[TM] RuAl₅ (I4/mcm): cell volume V (24 atoms) = 389.2 Å³, volume per atom = 16.22 Å³
[r2SCAN+U] Ti2WO6 (Pnnm): unit-cell volume = 195.5 Å³, number of formula units Z = 2
[PET-OMAD-S (machine-learned potential)] ScCo₂Si₂ (I4/mmm): unit cell volume (Z = 2) = 132.3 Å³, volume per atom = 13.23 Å³
[r²SCAN] Ga₃In₂As₄Sb (Imm2): unit cell volume = 523.7 Å³, number of atoms in the cell = 20
[r²SCAN] Ga5AlAs4Sb2 (P3m1): volume of the conventional unit cell (12 atoms) = 297.4 Å³
[MN15] Sr₄CuAuBi₂ (P4/mmm): unit cell volume (Z = 1) = 253.9 Å³, volume per atom = 31.73 Å³
[r²SCAN] Zr₃O (R3̄c): unit cell volume (hexagonal axes, 24 atoms) = 431.8 Å³
[r2SCAN+rVV10] AsTeSe₃ (P2₁/m): conventional cell volume (10 atoms) = 262.6 Å³
[r2SCAN+rVV10] LiCa₅BiS₂F₁₀ (I4mm): unit cell volume = 565.8 Å³, number of formula units Z = 2, volume per atom = 14.89 Å³
[r²SCAN] Mg₃Y₃CuZn₂ (P6̄2m): unit cell volume = 200.1 Å³, number of atoms in the cell = 9
[GGA-PBEsol] CsCl-type thorium monoantimonide: cell volume V (Z = 1) = 55.25 Å³
[AM05] Cs2InCl5 (I4mm): unit-cell volume = 611.0 Å³, number of formula units Z = 2
[AM05] TaCr₃Al₂C₂ (P3m1): volume of the unit cell = 93.45 Å³, number of formula units Z = 1
[r2SCAN+D4] Nb₅Sb₉Se₂₀ (P1): volume of the conventional unit cell = 912.9 Å³, number of formula units Z = 1, volume per atom = 26.85 Å³
[r²SCAN] BaLa₂O₄ (R3̄m): volume of the conventional unit cell (hexagonal axes, 21 atoms) = 374.9 Å³, volume per atom = 17.85 Å³
[r²SCAN] NaLiHfN₂ (P3m1): unit cell volume = 60.60 Å³, number of atoms in the cell = 5, volume per atom = 12.12 Å³
[LDA] ordered Sn₀.₅Si₀.₅S₂ (I4̄): unit cell volume = 274.7 Å³, number of atoms in the cell = 12
[GGA-PBEsol] Ta₂WNi (P4/mmm): cell volume V (4 atoms) = 61.49 Å³
[r²SCAN] CeAu₂In (Fm3̄m): unit cell volume = 360.5 Å³, number of atoms in the cell = 16, volume per atom = 22.53 Å³
[r²SCAN] K₂SrCd₂O₄ (C2/m): unit cell volume = 335.9 Å³, number of atoms in the cell = 18, volume per atom = 18.66 Å³
[GGA-PBE] CaBe₂F₆ (C2/c): unit cell volume (36 atoms) = 494.3 Å³, volume per atom = 13.73 Å³
[r²SCAN] K₂Ba(O₂)₂ (Ibam): unit cell volume = 508.2 Å³, number of atoms in the cell = 28
[r2SCAN+rVV10] Rb₅InS₄ (P2₁/m): conventional cell volume (Z = 2) = 666.6 Å³
[PET-MAD-S 1.6 (machine-learned potential)] GaAl₂NAs₂ (Cm): cell volume (12 atoms) = 224.8 Å³
[PET-OMat-S (machine-learned potential)] beta-tin-type indium antimonide: cell volume V (4 atoms) = 113.1 Å³
[PBE+D3(BJ)] WTi3S3Se5 (Pm): unit-cell volume (12 atoms) = 236.4 Å³
[optPBE-vdW] In3Cu2Co2Sb3 (P3m1): volume of the unit cell = 204.5 Å³, number of atoms in the cell = 10
[GGA-PBE] ScV₂N₂I (P6̄m2): cell volume = 85.57 Å³, number of formula units Z = 1, volume per atom = 14.26 Å³
[r²SCAN] Ca₂AuO₂Cl (R3̄m): volume of the unit cell (hexagonal axes) = 339.8 Å³, number of formula units Z = 3, volume per atom = 18.88 Å³
[MACE-MPA-0 (machine-learned potential)] SiGe (Fm3̄m): unit cell volume = 143.4 Å³, number of formula units Z = 4
[TM] TaPt (Cmcm): unit-cell volume = 131.0 Å³, number of formula units Z = 4
[r²SCAN] half-Heusler magnesium silver antimonide: unit cell volume = 276.2 Å³, number of formula units Z = 4, volume per atom = 23.01 Å³